1. Ti$_2$Ir$_2$Co$_2$ZnGa [#115]: vdW-DF-C09 (remark: other calculations of this phase find no net moment) net moment per formula unit 0.97 μB
2. TaCuZn [Imma]: PBE magnetic moment 0.4 μB per formula unit
3. Cs4CaCdSe4 [I222]: r2SCAN+rVV10 total magnetic moment per formula unit 0.00 μB
4. Sr$_4$Hf$_3$GeO$_{12}$ [#2]: r2SCAN magnetic moment 0.00 μB per formula unit
5. MnZn [P4/mmm]: vdW-DF-cx+SOC (remark: doubtful; another spin order may be lower) magnetic moment 2.79 μB/formula unit
6. Tl$_3$LaS$_3$ [#148]: r2SCAN+rVV10 total magnetic moment 0.00 μB/formula unit
7. InCrS$_3$ [#11]: r2SCAN+rVV10 net magnetic moment 0.00 μB/formula unit
8. Zr$_2$Fe$_2$Ni$_5$ [#12]: r2SCAN total spin moment 6.02 μB per formula unit